LaCr3(BO3)4 (R32)
functional: r²SCAN+U
heat capacity at 50 K and constant volume: 30 J/(mol K)
heat capacity at 100 K and constant volume: 102 J/(mol K)
heat capacity at 200 K and constant volume: 228 J/(mol K)
heat capacity at 298 K and constant volume: 306 J/(mol K)
heat capacity at 600 K and constant volume: 420 J/(mol K)
heat capacity at 1000 K and constant volume: 466 J/(mol K)